DFT results

crystal, space group, case, method, result, lab value
NbAl, I41/amd, -, PET-OMAD-S (machine-learned potential), lowest Γ-point phonon frequency excluding acoustic modes (imaginary reported as negative) 144.4 cm⁻¹; mean coefficient of linear thermal expansion at room temperature 9.992 ppm/°C; CTE perpendicular to c at room temperature 12.51 ppm/°C; linear thermal expansion coefficient parallel to the c axis at room temperature 4.962 ppm/°C; Grüneisen constant γ at room temperature 1.773; C_p at room temperature 45.98 J/(mol K), -
NiCoSe2, P-3m1, "double counting: fixed, kelvin: 600", PBEsol+DMFT at 600 K with a fixed double counting, "percentage of magnetic-ion-derived states at the poorer edge of the DMFT gap E_g, reported as 0 if E_g is zero or set by a wide band 0.0 %; electronic heat capacity coefficient by DMFT 18.4 mJ/(mol K²)", -
rock-salt KCl, -, -, DFT-PBEsol, mean coefficient of linear thermal expansion at room temperature 36.74 ppm/°C; Grüneisen constant γ at room temperature 1.579; C_p at room temperature 51.06 J/(mol K); 298.15 K entropy 82.42 J/(mol K), "linear thermal expansion coefficient 36 10⁻⁶/K (293 to 333 K), Grüneisen parameter 1.53 (3-layer polytype, from expansion and compressibility, Cv taken as 3R), heat capacity 51.3 J/(mol K) (298 K), standard entropy 83 J/(mol K) (298 K)"
CaScGeH, P-6m2, -, DFT-PBEsol, lowest Γ-point phonon frequency excluding acoustic modes (imaginary reported as negative) 93.20 cm⁻¹; mean coefficient of linear thermal expansion at room temperature 11.99 ppm/°C; Grüneisen constant γ at room temperature 1.124; C_p at room temperature 83.24 J/(mol K); 298.15 K entropy 109.80 J/(mol K), -
HgInSbTe, R3m, -, "PET-OMAD, quasi-harmonic to first order, at constant pressure, on a structure that the potential relaxed and DFT didn't", constant-pressure heat capacity at room temperature from a machine-learning potential 98.0 J/(mol K), -
hexagonal NbB₂, -, -, PET-OMAD-S (machine-learned potential), mean coefficient of linear thermal expansion at room temperature 8.383 ppm/°C; Grüneisen constant γ at room temperature 2.078; C_p at room temperature 50.73 J/(mol K); 298.15 K entropy 40.71 J/(mol K), "linear thermal expansion coefficient 8 10⁻⁶/K, heat capacity 48 J/(mol K) (hexagonal), standard entropy 37.7 J/(mol K) (298 K)"
SrPbW2O8, I-4, -, DFT-PBEsol, mean electronic dielectric constant ε_∞ 4.368; mean coefficient of linear thermal expansion at room temperature 12.68 ppm/°C; Grüneisen constant γ at room temperature 1.251; C_p at room temperature 236.6 J/(mol K); 298.15 K entropy 306.8 J/(mol K); polarization-averaged long-wavelength refractive index 2.090, -
BAl2P2As, I-4m2, -, DFT-PBEsol, lowest Γ-point phonon frequency excluding acoustic modes (imaginary reported as negative) 91.46 cm⁻¹; mean coefficient of linear thermal expansion at room temperature 3.757 ppm/°C; Grüneisen constant γ at room temperature 0.584; C_p at room temperature 120.84 J/(mol K); 298.15 K entropy 123.84 J/(mol K), -
lithium gallium selenide Li₅GaSe₄, I-42m, -, "a learned potential, harmonic, on a structure that the potential relaxed and DFT didn't", "first phononic band gap edge ratio from a machine-learned interatomic potential (upper/lower, 1 when there is no gap) 1.09; MLIP zero-point energy E_ZPE 43.5 meV per atom; harmonic lattice entropy at 298 K from ML force field phonons 278 J/(mol K)", -
magnesium rhodium hydride MgRhH, P4/mmm, -, "r2SCAN, harmonic", "upper-to-lower edge frequency ratio of the lowest phonon band gap (r2SCAN, 1 if no gap) 1.32; r2SCAN zero-point vibrational energy 84.0 meV per atom; harmonic vibrational entropy at 298 K from r2SCAN 65.1 J/(mol K)", -
Na₂TbTlPb₄ intermetallic, P4/mmm, -, "a learned potential, quasi-harmonic to first order, at constant pressure, on a structure that the potential relaxed and DFT didn't", constant-pressure heat capacity at room temperature from a machine-learning potential 204.0 J/(mol K), -
Ga₄NAs₃, P-43m, -, PET-OMAD-S (machine-learned potential), lowest Γ-point phonon frequency excluding acoustic modes (imaginary reported as negative) 85.87 cm⁻¹; mean coefficient of linear thermal expansion at room temperature 5.250 ppm/°C; Grüneisen constant γ at room temperature 0.670; C_p at room temperature 180.48 J/(mol K); 298.15 K entropy 240.40 J/(mol K), -